Simulation summary

Al3In4MgBa2 in P-4m2 by r²SCAN → mean interband ε2 from 800 to 2500 nm 27